Within r²SCAN, ScSn2Ge (space group Cmcm) is found to have a cell volume of 374.7 Å³ and a number of atoms in the cell of 16. orthorhombic InAl₃As₄ (space group Amm2) was studied in PET-OMat-S+D3(BJ) (machine-learned potential), where its cell volume equals 385.5 Å³ and its number of formula units Z equals 2. Within GGA-PBEsol, orthorhombic MgSiB₄ (space group Cmmm) is found to have a cell volume (Z = 8) of 426.8 Å³ and a volume per atom of 8.893 Å³. tetragonal Zn₃N₂ (space group I4/mmm) was studied in MACE-MPA-0 (machine-learned potential), where its cell volume equals 119.7 Å³ and its number of formula units Z equals 2.